Calculated properties

Calculations on monoclinic KS8Sb5 (Pc, no. 7) with DFT (LDA) yield a formation energy of -0.44 eV per atom.

With DFT (r2SCAN), we obtain for monoclinic F6K2PuRb (P2_1/c, no. 14) a magnetisation of 0.28 T.

Calculations on YMn2Al2B (P4/mmm) with DFT (r2SCAN) (remark: the magnetic order is undecided) yield a largest atomic moment of 1.77 μB, a magnetisation of 0.00 T, a size of the spin polarisation at Fermi level of 0.00 % and a lead of parallel spins over the best other order of -3 meV per magnetic atom.

Calculations on a vacant iodine site in trigonal AsI6MgRb (P312, no. 149) with r2SCAN+rVV10 with HSE06 band edges yield a zero phonon line (electron capture at charge +1) of 1.67 eV and a classical barrier to nonradiative capture (electron capture at charge +1) of 0.04 eV.

Calculations on orthorhombic Ca2Si (Pnma, no. 62) with r2SCAN+rVV10 yield a density of 2.20 g/cm³, an energy above competing phases of -44 meV/atom and a cohesive energy of 3.64 eV/atom. Measurements on Ca2Si (Pnma) find a density of 2.17 g/cm³ (PbCl2 type).

Calculations on rhombohedral F6NiSc (R-3, no. 148) (at 600 K) with r2SCAN+U yield a cubic forces at classical thermal displacements percent of harmonic of 29, a four phonon percent of heat carrying phonons scattering of 21 and a tunnelling percent of conductivity of 24.

With DFT (r2SCAN), we obtain for cubic MoPtTiZr (F-43m, no. 216) a reflectance (450 nm) of 65 %, a reflectance (550 nm) of 56 %, a reflectance (633 nm) of 57 % and a reflectance (650 nm) of 58 %.

Calculations on LaAl3Ge2 (P63/mmc) with DFT (r2SCAN) yield a width of hyperbolic range of 0.00 eV and a mean interband ε2 from 800 to 2500 nm of 70.